DFT results

BaTl$_2$O$_4$ in No. 63 (under uniaxial strain of +0.5% in the [001] direction) was studied in DFT (r2SCAN), where its longest Ba bond length in the first coordination shell equals 3.006 angstrom and its average Poisson strain equals -0.198 %.